First-principles data

Q: What does optPBE-vdW give for Mg<sub>4</sub>La<sub>4</sub>BiAs<sub>3</sub>O<sub>2</sub> in #38?
A: The formation energy is -1.5 eV per atom.

Task: estimate the r²SCAN result for Zr4CN in I41md.
Answer: unscreened plasma energy of free electrons 3.32 eV, least unscreened plasma energy over polarisations 3.24 eV, lowest plasmon 17.36 eV, sunlight absorbed by an opaque piece 51 %, daylight through a 10 nm film 35 % and width of hyperbolic range 0.00 eV

Q: What does GAM give for CaCuO<sub>2</sub> in #65?
A: The calculated band gap is 0.0 eV.
Experimentally, CaCuO2 (P4/mmm) has a band gap of 1.5 eV.

Task: estimate the r2SCAN+U result for Li<sub>6</sub>CrCl<sub>8</sub> in #139.
Answer: magnetic moment 0.3 μB per atom

Q: What does r2SCAN+D3(BJ)-ATM give for Mg<sub>3</sub>In<sub>2</sub>O<sub>6</sub> in #160?
A: The electron effective mass is 0.36 electron masses.

Task: estimate the r²SCAN result for Ta<sub>2</sub>Nb<sub>4</sub>SbS<sub>7</sub> in #6.
Answer: shear modulus 39 GPa and Young's modulus 101 GPa

Q: What does a dielectric-dependent hybrid+SOC give for the SrSnO<sub>3</sub>/Ba<sub>0.5</sub>Ca<sub>0.5</sub>Sn<sub>0.25</sub>Ti<sub>0.75</sub>O<sub>3</sub> heterojunction (substrate: KTaO<sub>3</sub>(001))?
A: The hole barrier from the first layer into the second is -0.574 eV, the calculated first layer's gap is 4.530 eV and the calculated second layer's gap is 3.659 eV.

Task: estimate the r²SCAN result for YBiSn<sub>2</sub>O<sub>7</sub> in #74.
Answer: nearest neighbours (Sn–O) 2.05 Å, nearest neighbours (Y–O) 2.23 Å and nearest neighbours (Bi–O) 2.33 Å

Task: estimate the r²SCAN result for Fe2Al5 in C2/m.
Answer: largest atomic moment 1.28 μB, magnetisation 0.00 T, size of the spin polarisation at Fermi level 0.00 % and lead of parallel spins over the best other order -46.8 meV per magnetic atom

Q: What does HSE06 give for CsHg<sub>2</sub>MnBr<sub>8</sub> in #2?
A: The calculated band gap is 1.2 eV.

Task: estimate the r²SCAN result for Ta4W3 in I4/mmm.
Answer: bulk modulus 243 GPa

Q: What does r²SCAN give for rock-salt YAs in Fm-3m?
A: The relative energy of the zinc-blende form is 551 meV per atom.

Task: estimate the r2SCAN+SOC result for Cu<sub>2</sub>HgSnSe<sub>2</sub>S<sub>2</sub> in #5 (remark: The undoped crystal's own electrons and holes change the coefficient by 10 μV/K or more up to 10¹⁹ per cm³ at 300 K, up to 10²⁰ at 600 K and up to 10²⁰ at 900 K, and the second set's often at heavier doping and lower temperature too. Those values, of which some even have their sign reversed, hang on the gap, and on giving electrons and holes the same relaxation time. r2SCAN can close a real gap. HSE06 gives these bands a gap of 0.49 eV).
Answer: undoped conductivity over relaxation time (best conducting, 300 K) 0.95 ×10¹⁸ per Ω m s, undoped conductivity over relaxation time (best conducting, 600 K) 2.5 ×10¹⁸ per Ω m s, undoped conductivity over relaxation time (best conducting, 900 K) 4.5 ×10¹⁸ per Ω m s, undoped conductivity over relaxation time (second, 300 K) 0.74 ×10¹⁸ per Ω m s, undoped conductivity over relaxation time (second, 600 K) 2.1 ×10¹⁸ per Ω m s and undoped conductivity over relaxation time (second, 900 K) 4.1 ×10¹⁸ per Ω m s

Task: estimate the r²SCAN result for Sc3Ir2 in P-3m1 (remark: metallic, and in good metals electrons carry most of the heat).
Answer: bulk over shear modulus 2.99, longitudinal sound speed 4.56 km/s, transverse sound speed 2.19 km/s, mean sound speed 2.47 km/s, Debye temperature 273 K and minimum lattice thermal conductivity 0.69 W/(m K)

Q: What does LDA give for a neutral Se vacancy (site 4 of 4) in Ta2NbMoSe8 in Imm2 (24-atom cell)?
A: The density of states within about 0.4 eV of the Fermi level is 0.518 states/eV per atom.

Task: estimate the HSE06+D3 result for BaSiAs<sub>2</sub> in #122.
Answer: formation energy -0.8 eV per atom

Task: estimate the HSE06 result for AgHg<sub>2</sub>BSe<sub>4</sub> in #82.
Answer: calculated band gap 0.7 eV

Q: What does r2SCAN+U shifted to the HSE06 gap give for Ba<sub>3</sub>Fe<sub>2</sub>TiO<sub>9</sub> in #164?
A: The calculated onset above band gap is 0.18 eV, the onset of direct absorption at 10 per μm is 2.10 eV, the direct absorption at 589 nm is 10 per μm and the efficiency of an ideal solar cell 0.5 μm thick by direct absorption is 24.6 %.

Task: estimate the r²SCAN result for Y3MnC3 in Cmcm.
Answer: nearest neighbours (Mn–C) 1.80 Å and nearest neighbours (Y–C) 2.41 Å

Q: What does r²SCAN give for the 193Ir Mössbauer spectrum of IrPd3Al4 in P4/mmm?
A: The isomer shift against Ir metal (Ir) is -0.34 mm/s.

Q: What does r²SCAN give for Sc<sub>5</sub>O in #15?
A: The field gradient Vzz (O) is 1.25 ×10²¹ V/m², the field gradient's asymmetry (O) is 0.88, the quadrupole coupling size (O) is 0.774 MHz and the highest NQR line (O) is 0.209 MHz.

Q: What does r2SCAN+rVV10 give for La6Sn2TeSe3 in C2/m?
A: The states at the Fermi level per eV per atom of its element (Se 4p) is 0.050.

Q: What does r2SCAN+U give for NaCoScCl<sub>6</sub> in #163?
A: The mean Bader basin volume (Na) is 9.7 Å³, the mean Bader basin volume (Co) is 10.6 Å³, the mean Bader basin volume (Sc) is 9.6 Å³ and the mean Bader basin volume (Cl) is 30.7 Å³.

Q: What does r²SCAN give for Ba<sub>4</sub>CaTi<sub>5</sub>O<sub>15</sub> in #123?
A: The energy above hull is 22 meV/atom, the cohesive energy is 6.44 eV/atom and the density is 5.69 g/cm³.